Calculated properties

Compound; Space group; Method; Result
hexagonal Mn2Fe; #189; DFT-r2SCAN; "bare intraband plasma frequency ħω_p 4.61 eV; unscreened plasma energy (minimum over polarisation directions) 4.35 eV; lowest plasmon excitation energy 8.91 eV; plasmonic quality factor −ε1/ε2 at 633 nm 0.14; solar absorptance αs (opaque) 41 %; visible light transmission (VLT) through a 10 nm film 21 %"
tetragonal Sr3Ta2O7; #139; DFT-r2SCAN; "bare intraband plasma frequency ħω_p 3.61 eV; unscreened plasma energy (minimum over polarisation directions) 0.95 eV; lowest plasmon excitation energy 2.25 eV; transparency bandwidth above the plasmon resonance 0.32 eV; plasmonic quality factor −ε1/ε2 at 633 nm 1.8; solar absorptance αs (opaque) 46 %"
tetragonal PdPt4Au4; #139; DFT-r2SCAN; "bare intraband plasma frequency ħω_p 6.08 eV; unscreened plasma energy (minimum over polarisation directions) 5.79 eV; plasmonic quality factor −ε1/ε2 at 633 nm 0.71; solar absorptance αs (opaque) 29 %; visible light transmission (VLT) through a 10 nm film 25 %; width of the hyperbolic region 0.00 eV"
cubic Ca3Ni4Zn4; #217; DFT-r2SCAN; "bare intraband plasma frequency ħω_p 3.41 eV; lowest plasmon excitation energy 12.13 eV; plasmonic quality factor −ε1/ε2 at 633 nm 0.61; solar absorptance αs (opaque) 36 %; visible light transmission (VLT) through a 10 nm film 36 %; mean imaginary dielectric constant ε₂ due to interband transitions at wavelengths of 800 to 2500 nm 41"
tetragonal SrRh2Sn2; #139; DFT-r2SCAN; "bare intraband plasma frequency ħω_p 3.87 eV; unscreened plasma energy (minimum over polarisation directions) 3.41 eV; lowest plasmon excitation energy 12.18 eV; plasmonic quality factor −ε1/ε2 at 633 nm 0.02; solar absorptance αs (opaque) 46 %; visible light transmission (VLT) through a 10 nm film 33 %"
tetragonal YAg4Al2; #139; DFT-r2SCAN; "bare intraband plasma frequency ħω_p 4.96 eV; unscreened plasma energy (minimum over polarisation directions) 4.71 eV; lowest plasmon excitation energy 11.31 eV; plasmonic quality factor −ε1/ε2 at 633 nm 0.08; solar absorptance αs (opaque) 37 %; visible light transmission (VLT) through a 10 nm film 21 %"
tetragonal Ta3Ga2; #127; DFT-r2SCAN; "bare intraband plasma frequency ħω_p 3.90 eV; unscreened plasma energy (minimum over polarisation directions) 3.25 eV; lowest plasmon excitation energy 19.95 eV; solar absorptance αs (opaque) 46 %; visible light transmission (VLT) through a 10 nm film 26 %; width of the hyperbolic region 0.00 eV"
tetragonal Y4TlIn3; #123; DFT-r2SCAN; "bare intraband plasma frequency ħω_p 3.67 eV; unscreened plasma energy (minimum over polarisation directions) 3.43 eV; lowest plasmon excitation energy 12.10 eV; plasmonic quality factor −ε1/ε2 at 633 nm 0.18; solar absorptance αs (opaque) 39 %; visible light transmission (VLT) through a 10 nm film 19 %"